Calculated properties

formula  space group  case  expt.  functional  remark  result
V3Al2C2N3  R3m  -  -  PBEsol+DMFT  -  largest lasting moment of a d shell in the paramagnet 0.671 μB; largest instantaneous moment of a d shell 1.881 μB; mass enhancement of the quasiparticles 1.513
YRh3P  I4mm  -  -  HSE06  -  lowest optical phonon at the zone centre (negative if imaginary) 108.8 cm⁻¹
MgNi2Si2  -  (100) film, about 11 Å thick (on the ordered crystal's own axes), with In for the outermost Mg  -  mBEEF  -  density of states within about 0.2 eV of the Fermi level 0.413 states/eV per atom
CuCl  Fm-3m  -  CuCl (F-43m): cohesive energy = 596 kJ/mol (heats of formation), density = 4.15 g/cm³  r2SCAN  -  energy above hull 194 meV/atom; cohesive energy 3.01 eV/atom; density 5.01 g/cm³
Ti3P  I-4  -  -  r2SCAN  -  interband ε2 (3 eV) 13; interband ε2 (5 eV) 9.5
barium tetrafluoroborate  C2/m  (11-1) surface plane, terminated by 2 F over F, from the bulk band edges  -  r2SCAN  -  surface electron affinity 0.5 eV
lead diselenide  I4/mcm  +1.5% biaxial strain parallel to (001), zero out-of-plane strain  -  LDA  -  lowest optical phonon at the zone centre (negative if imaginary) -49.50 cm⁻¹
ordered SnS0.4Te0.6  C2/m  cell parameters taken from Ge5S2Te3  -  PET-OMat-S (machine-learned potential)  -  lowest optical phonon at the zone centre (negative if imaginary) 45.54 cm⁻¹
Pb2Cd2SSe3  Cm  at 4.5 GPa  -  HSE06  -  longest distance from S to its first shell of neighbours 2.943 Å; change in volume -6.160 %
beta-TaON  P21/c  interstitial Mn  -  the study of a defect (r2SCAN, against HSE06's band edges)  -  defect's formation energy in mid-gap, under the growth that favours it 1.47 eV; interstitial's formation energy in mid-gap, from its element 1.32 eV
Ta2NiRh  Pmm2  1/1 SL  -  HSE06  -  computed band gap 0.0 eV
KPuO2(NO3)3  C2/c  -  -  r2SCAN  -  energy above hull 0.0 meV/atom; cohesive energy 4.27 eV/atom; density 3.70 g/cm³; formation energy with spin-orbit coupling -1.178 eV/atom
Hf4NiPd  P4/mcc  -  -  r2SCAN  -  quadrupole coupling size (Ni) 12.1 MHz; highest NQR line (Ni) 6.03 MHz; field gradient Vzz (Pd) -6.98 ×10²¹ V/m²; field gradient's asymmetry (Pd) 0.00; quadrupole coupling size (Pd) 111 MHz; highest NQR line (Pd) 33.4 MHz
Cu2MoSe4  P-42m  Mo-site Ta (Ta_Mo), in the growth environment that most promotes this defect  -  r2SCAN+rVV10 with HSE06 band edges  -  formation energy with Fermi level in mid gap 0.40 eV
Cs4PbSnGe2  I-4  -  -  HSE06  -  computed band gap 1.3 eV
γ-indium(II) selenide  R3m  [1-100] axis strained uniaxially by -3%  unstrained InSe (γ (3R), R3m): highest zone-centre phonon = 225 cm⁻¹ (single crystal, A1 nonpolar mode, Raman scattering)  LDA  without LO-TO splitting  highest zone-center phonon frequency 231 cm⁻¹
Li2MgSnSe4  P212121  -  Li2MgSnSe4 (orthorhombic): band gap = 2.62 eV  HSE06  -  computed band gap 2.4 eV
CoNi4Cu3  P2/m  neutral Ni vacancy (next to 8 Cu and 4 Ni), 32-atom cell  -  r2SCAN  -  density of states within about 0.4 eV of the Fermi level 0.939 states/eV per atom; spin polarisation near the Fermi level -60.76 %; net spin moment of the cell 15.56 μB; largest spin moment on one atom 2.050 μB
Ir2CuB  Cmcm  -  -  r2SCAN  -  mean interband ε2 from 800 to 2500 nm 31
NpNi4Hg  F-43m  -  -  r2SCAN  -  plasma frequency 1.78 eV; rms Fermi velocity 1.93 ×10⁵ m/s; resistivity times mean free path 32.2 ×10⁻¹⁶ Ω m²
LaScPd2Zn2  P-3m1  -  -  r2SCAN  -  interband ε2 (0.5 eV) 77; interband ε2 (0.75 eV) 61; interband ε2 (1 eV) 38; interband ε2 (1.25 eV) 26; interband ε2 (1.5 eV) 18; interband ε2 (2 eV) 9.9
TaIrZn2  I-4m2  neutral Ir-on-Zn antisite (site 2 of 2), 32-atom cell  -  HSE06  -  computed gap between filled and empty levels 0.000 eV
In10SnS14  Pm  -  -  r2SCAN  -  computed least direct gap slope with log volume 1.92 eV; hydrostatic bulk modulus 39.2 GPa
Zn3TeS2  I212121  -  -  PBEsol  -  hole mass (harmonic mean over directions) 0.512 m_e; shear modulus (Hill average) 33.92 GPa; Young's modulus (Hill average) 88.11 GPa; Poisson's ratio (Hill average) 0.299; longitudinal speed of sound in a polycrystal 4.657 km/s